Calculated properties

Q: What does HSE06 give for Sr5N2Se2 (C2/m)?
A: The a is 14.22 Å, the lattice parameter b is 5.034 Å, the unit cell dimension c is 8.125 Å, the density is 4.348 g/cm3, the ⟨dNN⟩ is 2.677 Å and the interaxial angle β in the conventional cell is 125.0 °.

Q: What does r2SCAN+rVV10 give for a self-trapped electron in In4AsP3 (P-43m) (remark: no self-trapped carrier was found)?
A: The EST is 0.00 eV.

Q: What does HSE06 give for SrFeO2Br (C2/m)?
A: The size of the largest magnetic moment inside any iron atomic sphere is 3.87 μB and the size of the largest magnetic moment inside any oxygen atomic sphere is 0.12 μB.

Q: What does r2SCAN + SOC give for mobile holes (h⁺) in chalcopyrite AlLiTe2?
A: The thermoelectric power at room temperature and a carrier density of 1e+18 cm⁻³ is 441 μV K⁻¹, the thermoelectric power at room temperature and a carrier density of 1e+19 cm⁻³ is 256 μV K⁻¹, the thermoelectric power at room temperature and a carrier density of 1e+20 cm⁻³ is 130 μV K⁻¹ and the thermoelectric power at room temperature and a carrier density of 1e+21 cm⁻³ is 55 μV K⁻¹.